| formula | space group | theory | result |
|---|---|---|---|
| Li₂Lu₂Pd₂SnSi | R3m, no. 160 | PET-OMat-S (machine-learned potential) | GH 42.23 GPa; Young's modulus (Voigt–Reuss–Hill average) 110.0 GPa; elastic stiffness constant C11 162.0 GPa; elastic stiffness constant C12 66.50 GPa; elastic stiffness constant C13 49.07 GPa; elastic stiffness constant C33 182.9 GPa |
| lithium lanthanum telluride (LiLaTe₂) | R3̄m, no. 166 | r²SCAN-L | electron band mass 0.48 m_0 |